AlGeP (space group #156)
functional: r²SCAN
electron polaron coupling constant α: 0.149
polaron binding energy for electrons: 8.2 meV
m*_pol (electron): 0.37 mₑ
hole Fröhlich parameter α_h: 0.146
polaron binding energy for holes: 8.1 meV
effective mass of the hole polaron: 0.45 mₑ

CaMg3(CO3)4 (space group #155)
functional: r²SCAN
electron polaron coupling constant α: 5.35
polaron binding energy for electrons: 324 meV
m*_pol (electron): 6.8 mₑ
effective LO phonon energy ħω_LO: 56 meV

LaHfTaO6 (space group #163)
functional: r²SCAN
electron polaron coupling constant α: 5.11
polaron binding energy for electrons: 370 meV
hole Fröhlich parameter α_h: 4.40
polaron binding energy for holes: 322 meV
effective LO phonon energy ħω_LO: 68 meV

KI (potassium iodide) (space group #225)
functional: r2SCAN+rVV10 and r2SCAN
electron polaron coupling constant α: 2.34
polaron binding energy for electrons: 43 meV
m*_pol (electron): 0.52 mₑ
hole Fröhlich parameter α_h: 5.18
polaron binding energy for holes: 100 meV
effective mass of the hole polaron: 8.9 mₑ

LiErP4O12 (space group C2/c)
functional: r²SCAN
electron polaron coupling constant α: 2.47
polaron binding energy for electrons: 173 meV
m*_pol (electron): 0.86 mₑ
hole Fröhlich parameter α_h: 12.0
effective LO phonon energy ħω_LO: 68 meV

tetragonal yttrium oxide fluoride
functional: r²SCAN
electron polaron coupling constant α: 2.67
polaron binding energy for electrons: 171 meV
m*_pol (electron): 0.95 mₑ
hole Fröhlich parameter α_h: 5.63
effective LO phonon energy ħω_LO: 62 meV

Na4SnO3 (space group #9)
functional: r²SCAN
electron polaron coupling constant α: 4.21
polaron binding energy for electrons: 185 meV
hole Fröhlich parameter α_h: 4.49
polaron binding energy for holes: 200 meV
effective LO phonon energy ħω_LO: 41 meV

RbVO2(SO4)·3H2O (space group #4)
functional: r²SCAN
electron polaron coupling constant α: 10.8
hole Fröhlich parameter α_h: 15.2
effective LO phonon energy ħω_LO: 57 meV

MgCd2Se2S (space group #36)
functional: r2SCAN+rVV10 and r2SCAN
electron polaron coupling constant α: 0.617
polaron binding energy for electrons: 20 meV
m*_pol (electron): 0.19 mₑ
hole Fröhlich parameter α_h: 1.48
polaron binding energy for holes: 47 meV
effective LO phonon energy ħω_LO: 31 meV

KClO3 (potassium chlorate(V)) (space group #62)
functional: r²SCAN
electron polaron coupling constant α: 9.88
hole Fröhlich parameter α_h: 18.2
effective LO phonon energy ħω_LO: 33 meV

CsMgH3 (space group R-3m)
functional: r²SCAN
electron polaron coupling constant α: 1.26
polaron binding energy for electrons: 136 meV
m*_pol (electron): 0.51 mₑ
hole Fröhlich parameter α_h: 2.38
polaron binding energy for holes: 260 meV

SrLaMnN4 (space group #11)
functional: r²SCAN
electron polaron coupling constant α: 2.87
polaron binding energy for electrons: 115 meV
m*_pol (electron): 3.1 mₑ
effective LO phonon energy ħω_LO: 38 meV

Mg2SeS (space group #115)
functional: r²SCAN
electron polaron coupling constant α: 0.847
polaron binding energy for electrons: 41 meV
m*_pol (electron): 0.32 mₑ
hole Fröhlich parameter α_h: 1.94
polaron binding energy for holes: 95 meV

CdBeS2 (space group #122)
functional: r²SCAN
electron polaron coupling constant α: 0.729
polaron binding energy for electrons: 32 meV
m*_pol (electron): 0.32 mₑ
hole Fröhlich parameter α_h: 1.14
polaron binding energy for holes: 51 meV

SrBi2Ta2O9 (space group Cmc21)
functional: r2SCAN+rVV10 and r2SCAN
electron polaron coupling constant α: 3.31
polaron binding energy for electrons: 229 meV
effective LO phonon energy ħω_LO: 66 meV

LaBiO4 (space group #14)
functional: r²SCAN
electron polaron coupling constant α: 1.63
polaron binding energy for electrons: 91 meV
m*_pol (electron): 0.80 mₑ
hole Fröhlich parameter α_h: 3.74
polaron binding energy for holes: 218 meV
effective LO phonon energy ħω_LO: 55 meV

Zn3BeSe4 (space group #215)
functional: r²SCAN
electron polaron coupling constant α: 0.415
polaron binding energy for electrons: 15 meV
m*_pol (electron): 0.17 mₑ
hole Fröhlich parameter α_h: 0.911
polaron binding energy for holes: 33 meV
effective mass of the hole polaron: 0.95 mₑ